Simulation summary

According to MACE-MPA-0+D3(BJ) (machine-learned potential), BeCd2O3 [Imm2] (-2.4% biaxial strain in the (001) plane) has a volume of 12 Å³/atom. At the r2SCAN level, NiRh14Al [P4/mmm] shows a volume of 14 Å³/atom.